DFT results

## GeMg$_8$Pt$_2$ in C2/m, monoclinic
DFT (r2SCAN) results
reflectance at 450 nm: 63 %
reflectance at 550 nm: 63 %
reflectance at 633 nm: 64 %
reflectance at 650 nm: 64 %

## La$_6$PtS$_5$ in C2/m, monoclinic
r2SCAN+rVV10 results
reflectance at 450 nm: 15 %
reflectance at 550 nm: 20 %
reflectance at 633 nm: 52 %
reflectance at 650 nm: 55 %

## Mg$_3$Pt$_{12}$Ta in P4/mmm, tetragonal
DFT (r2SCAN) results
reflectance at 450 nm: 62 %
reflectance at 550 nm: 66 %
reflectance at 633 nm: 65 %
reflectance at 650 nm: 64 %

## F$_9$GaLi$_2$Rb$_3$ in P-3m1, trigonal
DFT (r2SCAN) results
reflectance at 450 nm: 3 %
reflectance at 550 nm: 2 %
reflectance at 633 nm: 2 %
reflectance at 650 nm: 2 %

## Pt$_2$Si$_2$Sr$_3$ in Immm, orthorhombic
DFT (r2SCAN) results
reflectance at 450 nm: 54 %
reflectance at 550 nm: 55 %
reflectance at 633 nm: 58 %
reflectance at 650 nm: 59 %

## CaPt$_4$Sb$_2$ in P4$_2$/mnm, tetragonal
DFT (r2SCAN) results
reflectance at 450 nm: 45 %
reflectance at 550 nm: 53 %
reflectance at 633 nm: 51 %
reflectance at 650 nm: 52 %

## Al$_{15}$Er$_4$Y in R-3m, rhombohedral
DFT (r2SCAN) results
reflectance at 450 nm: 61 %
reflectance at 550 nm: 61 %
reflectance at 633 nm: 62 %
reflectance at 650 nm: 62 %

## IrNiY$_2$ in P2$_1$/m, monoclinic
DFT (r2SCAN) results
reflectance at 450 nm: 56 %
reflectance at 550 nm: 59 %
reflectance at 633 nm: 59 %
reflectance at 650 nm: 59 %

## AuCu$_6$Pt in P4/mmm, tetragonal
DFT (r2SCAN) results
reflectance at 450 nm: 58 %
reflectance at 550 nm: 64 %
reflectance at 633 nm: 69 %
reflectance at 650 nm: 70 %

## Ag$_5$Zn$_4$ in I4/mmm, tetragonal
DFT (r2SCAN) results
reflectance at 450 nm: 64 %
reflectance at 550 nm: 75 %
reflectance at 633 nm: 82 %
reflectance at 650 nm: 84 %

## CdInMg$_6$ in P-6m2, hexagonal
DFT (r2SCAN) results
reflectance at 450 nm: 86 %
reflectance at 550 nm: 85 %
reflectance at 633 nm: 84 %
reflectance at 650 nm: 84 %

## Cu$_2$GaInPd$_2$Zr$_2$ in P-4m2, tetragonal
DFT (r2SCAN) results
reflectance at 450 nm: 43 %
reflectance at 550 nm: 40 %
reflectance at 633 nm: 49 %
reflectance at 650 nm: 50 %

## SrIn5Al in P4/mmm
DFT (r2SCAN) results
reflectance at 450 nm: 68 %
reflectance at 550 nm: 73 %
reflectance at 633 nm: 78 %
reflectance at 650 nm: 78 %

## Pt$_3$Sb in I4/mmm, tetragonal
DFT (r2SCAN) results
reflectance at 450 nm: 63 %
reflectance at 550 nm: 64 %
reflectance at 633 nm: 62 %
reflectance at 650 nm: 62 %

## Al$_3$Pt$_2$Zn in Pmc2$_1$, orthorhombic
DFT (r2SCAN) results
reflectance at 450 nm: 48 %
reflectance at 550 nm: 44 %
reflectance at 633 nm: 47 %
reflectance at 650 nm: 48 %

## Au$_3$La$_3$Si$_2$ in Cmcm, orthorhombic
DFT (r2SCAN) results
reflectance at 450 nm: 46 %
reflectance at 550 nm: 51 %
reflectance at 633 nm: 51 %
reflectance at 650 nm: 52 %